{"compound": "CrUO4", "space_group": "Pbcn", "system": "temperature: 300, mass of: Cr, mass: 238.0", "method": "Boltzmann equation in r²SCAN+U, with Cr's mass set to 238", "mean phonon Γ/ω at 300 K (r2SCAN+U BTE, atomic mass of one species altered) [%]": 1.07, "κ_C/(κ_P + κ_C) at T = 300 K (phonon BTE, r2SCAN+U, mass substitution on one element) [%]": 3.05, "proportion of heat-carrying phonon scattering caused by 4-phonon interactions at 300 K (Peierls-Boltzmann equation, r2SCAN with a Hubbard U correction, one element assigned a different mass) [%]": 2.4, "phonon MFP at 50% κ_L accumulation at 300 K from the r2SCAN+U BTE with the atomic mass of one element modified [nm]": 75.9}